| compound | space group | theory | result |
|---|---|---|---|
| Au₃Ca₂Ga₆ | #189 | DFT-r2SCAN | electric field gradient Vzz at Ca -0.57 ×10²¹ V/m²; asymmetry parameter of the electric field gradient at Ca 0.00; magnitude of CQ(Ca) 0.560 MHz; highest NQR transition frequency for Ca 0.120 MHz |
| MgPRh₂ | #63 | DFT-r2SCAN | electric field gradient Vzz at P -3.78 ×10²¹ V/m²; asymmetry parameter of the electric field gradient at P 0.72 |
| AsIn₂Pt₃ | #63 | DFT-r2SCAN | electric field gradient Vzz at In -8.97 ×10²¹ V/m²; asymmetry parameter of the electric field gradient at In 0.42; magnitude of CQ(In) 167 MHz; highest NQR transition frequency for In 27.5 MHz; electric field gradient Vzz at As 5.18 ×10²¹ V/m²; asymmetry parameter of the electric field gradient at As 0.65 |
| HfTa5Nb6 | Immm | DFT-r2SCAN | electric field gradient Vzz at Hf -2.55 ×10²¹ V/m²; asymmetry parameter of the electric field gradient at Hf 0.25; magnitude of CQ(Hf) 208 MHz; highest NQR transition frequency for Hf 44.2 MHz |
| Y7PS5 | C2/m | DFT-r2SCAN | electric field gradient Vzz at P 3.50 ×10²¹ V/m²; asymmetry parameter of the electric field gradient at P 0.57 |
| BaCl₆Hf | #15 | r²SCAN+rVV10 | electric field gradient Vzz at Ba 5.61 ×10²¹ V/m²; asymmetry parameter of the electric field gradient at Ba 0.09; magnitude of CQ(Ba) 32.0 MHz; highest NQR transition frequency for Ba 16.0 MHz; electric field gradient Vzz at Hf -8.88 ×10²¹ V/m²; asymmetry parameter of the electric field gradient at Hf 0.22 |
| MgN₂Ti | #62 | DFT-r2SCAN | electric field gradient Vzz at Mg -0.96 ×10²¹ V/m²; asymmetry parameter of the electric field gradient at Mg 0.06; magnitude of CQ(Mg) 4.63 MHz; highest NQR transition frequency for Mg 1.39 MHz; electric field gradient Vzz at Ti 1.88 ×10²¹ V/m²; asymmetry parameter of the electric field gradient at Ti 0.58 |
| Mg5RhCu4 | P4/mmm | DFT-r2SCAN | electric field gradient Vzz at Rh 3.15 ×10²¹ V/m²; asymmetry parameter of the electric field gradient at Rh 0.00 |